## Cu2ReBr6 (space group P21/c)
r²SCAN+rVV10 results
unit cell volume: 444.6 Å³
number of formula units Z: 2

## SrCaNiZn (space group R3m)
PBEsol results
unit cell volume (hexagonal axes): 334.6 Å³
number of atoms in the cell: 12
volume per atom: 27.88 Å³

## ZrGeTe₄ (space group Cmc2₁)
MACE-MPA-0 (machine-learned potential) results
unit cell volume: 795.6 Å³
number of atoms in the cell: 24
volume per atom: 33.15 Å³

## Ca₂Mg₂Cu₆Zn₉ (space group R3̄m)
r2SCAN results
unit cell volume (hexagonal axes): 878.9 Å³
number of formula units Z: 3
volume per atom: 15.42 Å³

## Fe₃Pt₈Al (space group C2/m)
r2SCAN results
unit cell volume: 346.6 Å³
number of formula units Z: 2

## AgIn2Ga3S4Se4 (space group P2)
OFR2 results
unit cell volume (14 atoms): 338.5 Å³

## CrRh6Ru (space group P4/mmm)
SevenNet-l3i5 (machine-learned potential) results
unit cell volume: 111.8 Å³
number of formula units Z: 1

## Ta₂S₅ (space group Pmmn)
MACE-MPA-0 (machine-learned potential) results
remark: doubtful: it relaxed to a cell whose proportions differ from the given one's by over 8%
unit cell volume: 425.3 Å³
number of formula units Z: 2